Calculated properties

Nb7Ge [I4/mmm] / PBEsol / volume of the unit cell 274.4 Å³ / number of formula units Z 2 / volume per atom 17.15 Å³
CaRhSn2 [Cmcm, #63] / MACE-MPA-0 (machine-learned potential) / volume of the unit cell 366.1 Å³ / number of atoms in the cell 16
h-ScN [P63/mmc] / PBE / volume of the unit cell (Z = 2) 54.07 Å³
In2Ga2PAs3 [Cmm2, #35] / r2SCAN / volume of the unit cell (16 atoms) 397.4 Å³ / volume per atom 24.84 Å³
face-centered cubic tantalum / PBEsol / volume of the unit cell 72.66 Å³ / number of atoms in the cell 4
Zr2AuZn [Pmmm, #47] / HISS+SOC / volume of the unit cell (Z = 1) 75.82 Å³
Sr2MgZn4Si3 [P-4m2, #115] / r2SCAN / volume of the unit cell 197.3 Å³ / number of atoms in the cell 10
CaPt2Sn [P4/mmm] / PBEsol / volume of the unit cell 74.51 Å³ / number of atoms in the cell 4
CoPd2Pt5 [I4/mmm, #139] / r2SCAN / volume of the unit cell (Z = 2) 236.6 Å³ / volume per atom 14.79 Å³
TbAgTe2 [P212121, #19] / r2SCAN / volume of the unit cell (16 atoms) 481.6 Å³
CdI2-type magnesium chloride / LDA / volume of the unit cell 62.32 Å³ / number of formula units Z 1
PtNi2 [Immm] / LDA / volume of the unit cell (Z = 2) 70.80 Å³
ordered Cd0.5Zn0.5Se [P-4m2, #115] / LDA / volume of the unit cell (4 atoms) 96.77 Å³
LuRbO2 [R-3m, #166] / TM / volume of the unit cell (hexagonal axes) 223.8 Å³ / number of atoms in the cell 12 / volume per atom 18.65 Å³
TaNbGe [Fmmm] / SevenNet-l3i5 (machine-learned potential) / volume of the unit cell (Z = 8) 415.2 Å³
LaAsP4 [P21/m] / r2SCAN+D4 / volume of the unit cell (12 atoms) 272.3 Å³
Ta2Rh6B [Fm-3m, #225] / r2SCAN / volume of the unit cell (Z = 4) 493.6 Å³
InGaAsP [P-4m2, #115] / HSE06 / volume of the unit cell 194.0 Å³ / number of formula units Z 2
K [Im-3m] / r2SCAN+rVV10 / volume of the unit cell (2 atoms) 149.2 Å³
Ca2ZnTe3 [P-3m1, #164] / r2SCAN+D4 / volume of the unit cell (Z = 1) 174.3 Å³
Co2Ge (dicobalt germanide) [Pnma, #62] / LDA (remark: doubtful) / volume of the unit cell (12 atoms) 130.0 Å³
Zr3TeSe2 [P-6m2] / r2SCAN / volume of the unit cell (6 atoms) 128.6 Å³ / volume per atom 21.44 Å³
ScGa2BN4 [Pm, #6] / PBE / volume of the unit cell (Z = 1) 87.18 Å³ / volume per atom 10.90 Å³
WHf3S4Te4 [P3m1, #156] / rVV10 / volume of the unit cell (Z = 1) 300.3 Å³ / volume per atom 25.03 Å³